r2SCAN+rVV10 gives Mg2CdZnSe4 [I-42m] a mean phonon frequency ⟨ω⟩ for Mg atoms of 254 cm^-1, a mean phonon frequency ⟨ω⟩ for Cd atoms of 100 cm^-1, a mean phonon frequency ⟨ω⟩ for Zn atoms of 143 cm^-1 and a mean phonon frequency ⟨ω⟩ for Se atoms of 145 cm^-1.
DFT-r2SCAN gives BaZnP2O7 [P-1] a mean phonon frequency ⟨ω⟩ for Ba atoms of 96 cm^-1, a mean phonon frequency ⟨ω⟩ for Zn atoms of 175 cm^-1, a mean phonon frequency ⟨ω⟩ for P atoms of 639 cm^-1 and a mean phonon frequency ⟨ω⟩ for O atoms of 510 cm^-1.
r2SCAN+rVV10 predicts that CuMn2InSe4 [I-42m] has a mean phonon frequency ⟨ω⟩ for Cu atoms of 116 cm^-1, a mean phonon frequency ⟨ω⟩ for Mn atoms of 164 cm^-1, a mean phonon frequency ⟨ω⟩ for In atoms of 122 cm^-1 and a mean phonon frequency ⟨ω⟩ for Se atoms of 150 cm^-1.
DFT-r2SCAN gives V3GaC2 [P63/mmc] a mean phonon frequency ⟨ω⟩ for V atoms of 290 cm^-1, a mean phonon frequency ⟨ω⟩ for Ga atoms of 155 cm^-1 and a mean phonon frequency ⟨ω⟩ for C atoms of 633 cm^-1.
DFT-r2SCAN predicts that Tb3Mn2C6 [P63/m] has a mean phonon frequency ⟨ω⟩ for Tb atoms of 118 cm^-1, a mean phonon frequency ⟨ω⟩ for Mn atoms of 259 cm^-1 and a mean phonon frequency ⟨ω⟩ for C atoms of 595 cm^-1.
r2SCAN+rVV10 predicts that KPrTe4 [P4/nbm] has a mean phonon frequency ⟨ω⟩ for K atoms of 106 cm^-1, a mean phonon frequency ⟨ω⟩ for Pr atoms of 106 cm^-1 and a mean phonon frequency ⟨ω⟩ for Te atoms of 94 cm^-1.
DFT-r2SCAN gives AlTaO4 [I41/a] a mean phonon frequency ⟨ω⟩ for Al atoms of 438 cm^-1, a mean phonon frequency ⟨ω⟩ for Ta atoms of 184 cm^-1 and a mean phonon frequency ⟨ω⟩ for O atoms of 515 cm^-1.
DFT-r2SCAN predicts that SrS2 [I4/mcm] has a mean phonon frequency ⟨ω⟩ for Sr atoms of 117 cm^-1 and a mean phonon frequency ⟨ω⟩ for S atoms of 223 cm^-1.
DFT-r2SCAN predicts that EuTaO4 [C2/c] has a mean phonon frequency ⟨ω⟩ for Eu atoms of 141 cm^-1, a mean phonon frequency ⟨ω⟩ for Ta atoms of 181 cm^-1 and a mean phonon frequency ⟨ω⟩ for O atoms of 444 cm^-1.
DFT-r2SCAN predicts that BaTb2PdO5 [P4/mbm] has a mean phonon frequency ⟨ω⟩ for Ba atoms of 100 cm^-1, a mean phonon frequency ⟨ω⟩ for Tb atoms of 139 cm^-1, a mean phonon frequency ⟨ω⟩ for Pd atoms of 215 cm^-1 and a mean phonon frequency ⟨ω⟩ for O atoms of 384 cm^-1.
r2SCAN+U predicts that YMn3(BO3)4 [R3] has a mean phonon frequency ⟨ω⟩ for Y atoms of 172 cm^-1, a mean phonon frequency ⟨ω⟩ for Mn atoms of 278 cm^-1, a mean phonon frequency ⟨ω⟩ for B atoms of 887 cm^-1 and a mean phonon frequency ⟨ω⟩ for O atoms of 501 cm^-1.
DFT-r2SCAN predicts that RbYO2 [R-3m] has a mean phonon frequency ⟨ω⟩ for Rb atoms of 98 cm^-1, a mean phonon frequency ⟨ω⟩ for Y atoms of 189 cm^-1 and a mean phonon frequency ⟨ω⟩ for O atoms of 351 cm^-1.